With HSE06+SOC, we obtain for electrons in Ruddlesden-Popper Ba2SnO4 (I4/mmm) a 300 K Seebeck coefficient when doped to 1e+18 carriers per cubic centimeter of -368 μV/K, a 300 K Seebeck coefficient when doped to 1e+19 carriers per cubic centimeter of -181 μV/K and a 300 K Seebeck coefficient when doped to 1e+20 carriers per cubic centimeter of -53 μV/K.

With r²SCAN, we obtain for Ba₄O₁₂Re₂Y (R3̄m) a saturation magnetisation μ_0M_s of 0.042 T and a spin polarization P at the Fermi energy of 96 %.

With r²SCAN, we obtain for the (100) surface of Ti2CN (P4/mmm) (ending in half a plane of TiC over TiN) a shift of the outer Ti atoms toward the vacuum, relative to the slab midplane of -0.28 angstrom and a shift of the outer C atoms toward the vacuum, relative to the slab midplane of -0.08 angstrom.

Calculations on Ti5Au (Cmmm) with r²SCAN+SOC yield an E_form of -0.2 eV atom⁻¹.

Calculations on FeNi₃S₄ (P4̄3m) with MACE-MPA-0 (machine-learned potential) yield an E_form of -0.4 eV atom⁻¹.

With r²SCAN, we obtain for AlCdSbTe (R3m) a density of 5.037 g/cc, a mean nearest-neighbor separation of 2.700 angstrom, a lattice parameter along the a axis of 4.465 angstrom, a c lattice constant of 22.27 angstrom and an avg. NN distance at the Cd site (4 neighbors) of 2.820 angstrom.

With r²SCAN+rVV10, we obtain for FeY₂ (I4/mmm) an imaginary dielectric function ε2 (interband only) at 3 eV of 9.1 and an imaginary dielectric function ε2 (interband only) at 5 eV of 5.8.

Calculations on electrons in chalcopyrite As₂CdSi with r²SCAN+SOC yield a 600 K Seebeck coefficient when doped to 1e+18 carriers per cubic centimeter of -273 μV/K, a 600 K Seebeck coefficient when doped to 1e+19 carriers per cubic centimeter of -121 μV/K and a 600 K Seebeck coefficient when doped to 1e+20 carriers per cubic centimeter of -124 μV/K.